{"compound": "Fe-Pt-Pd-Cu compound FePtPdCu", "space_group": "F4̄3m, No. 216", "method": "r2SCAN meta-GGA", "cell volume [Å³]": 217.8, "number of formula units Z": 4}
{"compound": "fcc Ir", "space_group": "Fm-3m", "method": "SCAN", "cell volume [Å³]": 54.32, "number of atoms in the cell": 4, "volume per atom [Å³]": 13.58}
{"compound": "Ba4Cu3Ge20", "space_group": "Pm-3n", "method": "vdW-DF-cx", "cell volume [Å³]": 1204, "number of atoms in the cell": 54}
{"compound": "FeSeI", "space_group": "Pmn2₁, No. 31", "method": "r²SCAN+rVV10", "cell volume [Å³]": 179.5, "number of atoms in the cell": 6, "volume per atom [Å³]": 29.92}
{"compound": "M'-YTaO4", "space_group": "P2/c", "method": "DFT (PBEsol)", "cell volume [Å³]": 145.0, "number of formula units Z": 2}
{"compound": "alpha-NbO2", "space_group": "I41/a", "method": "HSEsol", "cell volume (Z = 32) [Å³]": 1095, "volume per atom [Å³]": 11.41}
{"compound": "hafnium palladium telluride Hf₂PdTe₆", "space_group": "R3̄, No. 148", "method": "PET-OMAD-S (machine-learned potential)", "cell volume (hexagonal axes, Z = 3) [Å³]": 753.1, "volume per atom [Å³]": 27.89}
{"compound": "HfZrSi2O8", "space_group": "I-4m2", "method": "DFT-LDA", "cell volume (24 atoms) [Å³]": 253.7, "volume per atom [Å³]": 10.57}
{"compound": "CaGeTe₂", "space_group": "Fd3̄m, No. 227", "method": "HSE06 hybrid DFT", "cell volume (Z = 16) [Å³]": 1906}
{"compound": "Ti-Cr-Rh compound Ti₃CrRh₂", "space_group": "P4/mmm, No. 123", "method": "r2SCAN meta-GGA", "cell volume [Å³]": 86.64, "number of formula units Z": 1, "volume per atom [Å³]": 14.44}
{"compound": "gold boride AuB", "space_group": "P4/nmm, No. 129", "method": "PET-OMAD-S (machine-learned potential)", "cell volume [Å³]": 48.09, "number of atoms in the cell": 4}
{"compound": "lithium manganese iron oxide LiMnFeO₄", "space_group": "Imma, No. 74", "method": "DFT (PBE)", "cell volume [Å³]": 273.8, "number of formula units Z": 4, "volume per atom [Å³]": 9.780}